Simulation summary

Task: estimate the r2SCAN + spin-orbit coupling result for electrons in potassium dodecahydrododecaborate in Fm-3.
Answer: maximum S²σ/τ at 300 K 3.1 ×10¹⁰ W/(m K² s), maximum S²σ/τ at 600 K 8.4 ×10¹⁰ W/(m K² s) and maximum S²σ/τ at 900 K 15 ×10¹⁰ W/(m K² s)

Q: What does HSE06 + spin-orbit coupling give for electrons in K3Nb3O6(BO3)2 in P31m?
A: The largest ratio of power factor to scattering time at 300 K with a thermopower of at least 100 μV/K in magnitude is 4.2 ×10¹⁰ W/(m K² s).

Q: What does r2SCAN + spin-orbit coupling give for holes in ZnZrNb2O8 in P2?
A: The maximum S²σ/τ at 300 K is 15 ×10¹⁰ W/(m K² s), the maximum S²σ/τ at 600 K is 23 ×10¹⁰ W/(m K² s) and the maximum S²σ/τ at 900 K is 25 ×10¹⁰ W/(m K² s).

Task: estimate the r2SCAN + spin-orbit coupling result for electrons in copper zinc silicon selenide in Pmn21.
Answer: largest ratio of power factor to scattering time at 300 K with a thermopower of at least 100 μV/K in magnitude 1.5 ×10¹⁰ W/(m K² s) and largest ratio of power factor to scattering time at 600 K with a thermopower of at least 100 μV/K in magnitude 4.1 ×10¹⁰ W/(m K² s)

Task: estimate the r2SCAN + spin-orbit coupling result for holes in In4AsP3 in P-43m (remark: The undoped crystal's own electrons and holes change the coefficient by 10 μV/K or more up to 10¹⁸ per cm³ at 900 K, and the second set's often at heavier doping and lower temperature too. Those values hang on the gap, and on giving electrons and holes the same relaxation time. r2SCAN usually makes a gap too narrow. HSE06 gives these bands a gap of 1.10 eV).
Answer: maximum S²σ/τ at 300 K 11 ×10¹⁰ W/(m K² s), maximum S²σ/τ at 600 K 37 ×10¹⁰ W/(m K² s) and maximum S²σ/τ at 900 K 71 ×10¹⁰ W/(m K² s)

Task: estimate the HSE06 + spin-orbit coupling result for holes in 21R-silicon carbide.
Answer: maximum S²σ/τ at 300 K 11 ×10¹⁰ W/(m K² s)

Task: estimate the HSE06 + spin-orbit coupling result for electrons in GeIrTe in P21/c.
Answer: maximum S²σ/τ at 300 K 29 ×10¹⁰ W/(m K² s), maximum S²σ/τ at 600 K 63 ×10¹⁰ W/(m K² s) and maximum S²σ/τ at 900 K 81 ×10¹⁰ W/(m K² s)

Q: What does HSE06 + spin-orbit coupling give for holes in C8H4N4O2Pb in C2221 (remark: The holes are so heavy that they may hop rather than move in bands, which the calculation assumes)?
A: The maximum S²σ/τ at 300 K is 5.8 ×10¹⁰ W/(m K² s), the maximum S²σ/τ at 600 K is 5.7 ×10¹⁰ W/(m K² s) and the maximum S²σ/τ at 900 K is 7.4 ×10¹⁰ W/(m K² s).

Task: estimate the HSE06 + spin-orbit coupling result for electrons in Ba5TeS4 in C2/m.
Answer: maximum S²σ/τ at 300 K 10 ×10¹⁰ W/(m K² s), maximum S²σ/τ at 600 K 29 ×10¹⁰ W/(m K² s) and maximum S²σ/τ at 900 K 49 ×10¹⁰ W/(m K² s)

Task: estimate the HSE06 + spin-orbit coupling result for electrons in Zr2N2Se in P63/mmc.
Answer: maximum S²σ/τ at 300 K 5.8 ×10¹⁰ W/(m K² s), maximum S²σ/τ at 600 K 15 ×10¹⁰ W/(m K² s) and maximum S²σ/τ at 900 K 28 ×10¹⁰ W/(m K² s)

Q: What does r2SCAN + spin-orbit coupling give for holes in K2TeS3 in P21/c (remark: The holes are so heavy that they may hop rather than move in bands, which the calculation assumes)?
A: The maximum S²σ/τ at 300 K is 3.5 ×10¹⁰ W/(m K² s) and the maximum S²σ/τ at 600 K is 3.7 ×10¹⁰ W/(m K² s).

Q: What does r2SCAN + spin-orbit coupling give for holes in calcium metavanadate in C2/m?
A: The maximum S²σ/τ at 300 K is 25 ×10¹⁰ W/(m K² s), the maximum S²σ/τ at 600 K is 33 ×10¹⁰ W/(m K² s) and the maximum S²σ/τ at 900 K is 35 ×10¹⁰ W/(m K² s).

Q: What does r2SCAN + spin-orbit coupling give for holes in Ca4PdO6 in R-3c?
A: The maximum S²σ/τ at 300 K is 18 ×10¹⁰ W/(m K² s), the maximum S²σ/τ at 600 K is 21 ×10¹⁰ W/(m K² s) and the maximum S²σ/τ at 900 K is 21 ×10¹⁰ W/(m K² s).

Q: What does r2SCAN + spin-orbit coupling give for holes in TeSe2 in R-3m (remark: The undoped crystal's own electrons and holes change the coefficient by 10 μV/K or more up to 10¹⁹ per cm³ at 300 K, up to 10²⁰ at 600 K and up to 10²⁰ at 900 K, and the second set's often at heavier doping and lower temperature too. Those values, of which some even have their sign reversed, hang on the gap, and on giving electrons and holes the same relaxation time. r2SCAN usually makes a gap too narrow. HSE06 gives these bands a gap of 0.25 eV)?
A: The maximum S²σ/τ at 300 K is 63 ×10¹⁰ W/(m K² s), the maximum S²σ/τ at 600 K is 130 ×10¹⁰ W/(m K² s) and the maximum S²σ/τ at 900 K is 170 ×10¹⁰ W/(m K² s).

Task: estimate the r2SCAN + spin-orbit coupling result for electrons in Sr2Ti6O11N2 in Cm.
Answer: maximum S²σ/τ at 300 K 7.6 ×10¹⁰ W/(m K² s), maximum S²σ/τ at 600 K 10 ×10¹⁰ W/(m K² s) and maximum S²σ/τ at 900 K 13 ×10¹⁰ W/(m K² s)

Task: estimate the HSE06 + spin-orbit coupling result for holes in Rb2PtTe2 in Immm.
Answer: largest ratio of power factor to scattering time at 300 K with a thermopower of at least 100 μV/K in magnitude 11 ×10¹⁰ W/(m K² s)